Simulation summary

Calculations on the calcium gold germanide Ca2Au2Ge (C2/c, #15) with DFT-r2SCAN yield an energy above hull of 77 meV/atom, a cohesive energy of 3.72 eV/atom, a states at Fermi level of 0.27 per eV per atom, an unenhanced Sommerfeld coefficient of 3.20 mJ/(mol K²), a density of 8.11 g/cm³ and a formation energy with spin-orbit coupling of -0.746 eV/atom. With PBEsol+DMFT, we obtain for NbMo2Se2Te4 (P3m1, #156) ((0001) biaxial strain, ε = -4.5%) an electronic heat capacity coefficient γ of 10.395 mJ/(mol K²). With r2SCAN+U, we obtain for the yttrium molybdenum oxide Y3MoO6 (R-3, #148) an isochoric heat capacity (50 K) of 23 J/(mol K), an isochoric heat capacity (100 K) of 77 J/(mol K), an isochoric heat capacity (200 K) of 159 J/(mol K), an isochoric heat capacity (298 K) of 199 J/(mol K), an isochoric heat capacity (600 K) of 235 J/(mol K) and an isochoric heat capacity (1000 K) of 244 J/(mol K). Experiment gives Ti2AlC (P63/mmc) a density of 4.11 g/cm³ (theoretical density from lattice parameters), a bulk modulus of 139.6 GPa (polycrystal, 298 K, resonant ultrasound spectroscopy) and a heat capacity of 78 J/(mol K) (ceramic, 298 K). Calculations on 211 MAX phase Ti2AlC with DFT-r2SCAN yield a volume at 300 K of 13.99 Å³/atom, a density at 300 K of 4.00 g/cm³, a static bulk modulus of 146 GPa, a bulk modulus at 0 K of 143 GPa, a bulk modulus at 300 K of 141 GPa and a heat capacity at constant pressure at 300 K of 79.6 J/(mol K). Calculations on the scandium zirconium tin carbide ScZrSnC (P-3m1, #164) with DFT-r2SCAN yield an energy above hull of 23 meV/atom, a cohesive energy of 5.98 eV/atom, a states at Fermi level of 0.48 per eV per atom, an unenhanced Sommerfeld coefficient of 4.56 mJ/(mol K²), a density of 6.10 g/cm³ and a formation energy with spin-orbit coupling of -0.835 eV/atom. With DFT-r2SCAN, we obtain for Ta3VSe6 (P6322) an energy above hull of 0.0 meV/atom, a cohesive energy of 5.38 eV/atom, a states at Fermi level of 0.14 per eV per atom, an unenhanced Sommerfeld coefficient of 3.3 mJ/(mol K²), a density of 8.79 g/cm³ and a formation energy with spin-orbit coupling of -1.001 eV/atom. Calculations on the yttrium telluride Y5Te7 (C2/m, #12) with r2SCAN+rVV10 yield an energy above hull of 34 meV/atom, a cohesive energy of 4.92 eV/atom, a states at Fermi level of 0.23 per eV per atom, an unenhanced Sommerfeld coefficient of 6.4 mJ/(mol K²), a density of 5.81 g/cm³ and a formation energy with spin-orbit coupling of -1.640 eV/atom. With harmonic phonons (r2SCAN+U, with PBEsol+U's Born charges), we obtain for the lithium copper oxide LiCuO2 (R-3m, #166) a ratio of the lowest phonon gap's upper edge to its lower (1 if there is no gap) by r2SCAN+U of 1, a zero-point energy by r2SCAN+U of 67.2 meV per atom, a vibrational entropy at 298 K by r2SCAN+U of 63.2 J/(mol K), a harmonic heat capacity at 298 K by r2SCAN+U of 76.8 J/(mol K) and a harmonic heat capacity per volume at 298 K by r2SCAN+U of 3.74 MJ/(m³·K). Calculations on the bismuth indium selenide BiIn2Se4 (P4/nnc, #126) with r2SCAN+rVV10 yield an isochoric heat capacity (50 K) of 79.1 J/(mol K), an isochoric heat capacity (100 K) of 131.6 J/(mol K), an isochoric heat capacity (200 K) of 161.0 J/(mol K), an isochoric heat capacity (298 K) of 168.0 J/(mol K), an isochoric heat capacity (600 K) of 172.9 J/(mol K) and an isochoric heat capacity (1000 K) of 174.3 J/(mol K). With r2SCAN, harmonic, at constant volume, we obtain for HfZr7 (Immm) a harmonic heat capacity at 298 K by r2SCAN of 192.8 J/(mol K). Calculations on Ho4As3S (I4/mmm, #139) with r2SCAN, harmonic, at constant volume yield a harmonic heat capacity at 298 K by r2SCAN of 190.4 J/(mol K). Calculations on the (11-20) surface of VGaO2 (R-3m) (5.5 Å film) with PBEsol+DMFT yield an electronic heat capacity coefficient γ of 3.908 mJ/(mol K²). With DFT-r2SCAN, we obtain for half-Heusler HfPdSn (F-43m, #216) an isochoric heat capacity (50 K) of 25.2 J/(mol K), an isochoric heat capacity (100 K) of 53.1 J/(mol K), an isochoric heat capacity (200 K) of 68.4 J/(mol K), an isochoric heat capacity (298 K) of 71.7 J/(mol K), an isochoric heat capacity (600 K) of 74.1 J/(mol K) and an isochoric heat capacity (1000 K) of 74.7 J/(mol K). Calculations on the indium nickel germanide InNiGe (F-43m, #216) with PBEsol+DMFT yield an electronic heat capacity coefficient γ of 2.418 mJ/(mol K²). With DFT-r2SCAN, we obtain for lithium boronitride (Li3BN2) (P2_1/c, #14) a vibrational entropy (50 K) of 1.8 J/(mol K), a vibrational entropy (100 K) of 12.6 J/(mol K), a vibrational entropy (200 K) of 47.4 J/(mol K), a vibrational entropy (298 K) of 82.2 J/(mol K), a vibrational entropy (600 K) of 163.8 J/(mol K) and a vibrational entropy (1000 K) of 233.4 J/(mol K). With r2SCAN, quasi-harmonic to first order, at constant pressure, with the electrons' part, if any, we obtain for intermetallic TaCo3 (P6_3/mmc, #194) a heat capacity at constant pressure at 300 K by r2SCAN of 94.8 J/(mol K). Calculations on intermetallic Hf2Mn3Ni (R-3m, #166) with DFT-r2SCAN yield an energy above hull of 13 meV/atom, a cohesive energy of 4.77 eV/atom, a states at Fermi level of 0.66 per eV per atom, an unenhanced Sommerfeld coefficient of 9.42 mJ/(mol K²), a density of 10.39 g/cm³ and a formation energy with spin-orbit coupling of -0.262 eV/atom. With PBEsol+DMFT, we obtain for the tantalum niobium silicide Ta2NbSi2 (P4/mbm, #127) an electronic heat capacity coefficient γ of 8.110 mJ/(mol K²). With PBEsol+DMFT, we obtain for SrRu2S4O2 (C2, #5) an electronic heat capacity coefficient γ of 6.849 mJ/(mol K²). Calculations on intermetallic ZrRh (Cmcm, #63) with DFT-r2SCAN yield an energy above hull of 20 meV/atom, a cohesive energy of 6.42 eV/atom, a states at Fermi level of 0.70 per eV per atom, an unenhanced Sommerfeld coefficient of 3.28 mJ/(mol K²) and a density of 8.95 g/cm³. Calculations on TiNiB (Cmcm) with DFT-r2SCAN yield an energy above hull of 68 meV/atom, a cohesive energy of 5.89 eV/atom, a states at Fermi level of 0.57 per eV per atom, an unenhanced Sommerfeld coefficient of 3.99 mJ/(mol K²) and a density of 6.25 g/cm³. With DFT-r2SCAN, we obtain for intermetallic Y3Mg3CuZn2 (P-62m, #189) an energy above hull of 0.0 meV/atom, a cohesive energy of 2.99 eV/atom, a states at Fermi level of 0.79 per eV per atom, an unenhanced Sommerfeld coefficient of 16.65 mJ/(mol K²) and a density of 4.43 g/cm³. Calculations on ScWNi (Imma) with PBEsol+DMFT yield an electronic heat capacity coefficient γ of 13.101 mJ/(mol K²). Calculations on the zirconium titanium selenide ZrTiSe3 (C2/m, #12) with DFT-r2SCAN yield an energy above hull of 70 meV/atom, a cohesive energy of 5.00 eV/atom, a states at Fermi level of 0.43 per eV per atom, an unenhanced Sommerfeld coefficient of 5.05 mJ/(mol K²) and a density of 5.59 g/cm³.